{"compound": "orthorhombic Sr2Ba3Ge3", "space_group": "Ima2, No. 46", "method": "DFT-r2SCAN", "ΔE_f [eV/atom]": -0.63}
{"compound": "hexagonal Mo3S4", "space_group": "P63/m, No. 176", "method": "DFT-r2SCAN", "ΔE_f [eV/atom]": -0.73}
{"compound": "cubic AlSc3Br3", "space_group": "Pm-3m, No. 221", "method": "DFT-PBEsol", "ΔE_f [eV/atom]": -1.04}
{"compound": "monoclinic ordered CoI0.75Br2.25", "space_group": "C2, No. 5", "system": "no spin", "method": "r2SCAN+rVV10", "ΔE_f [eV/atom]": -0.40}
{"compound": "Rb4ZnSb2", "space_group": "R-3m", "method": "r2SCAN+rVV10", "ΔE_f [eV/atom]": -0.54}
{"compound": "rhombohedral WV", "space_group": "R-3m, No. 166", "method": "PET-OMat-S (machine-learned potential)", "ΔE_f [eV/atom]": 0.29}
{"compound": "MoOs2Zn", "space_group": "Fm-3m", "system": "no spin", "method": "DFT-PBE", "ΔE_f [eV/atom]": 0.16}
{"compound": "Pb2OF2", "space_group": "P42/mcm", "method": "DFT-r2SCAN", "ΔE_f [eV/atom]": -2.03}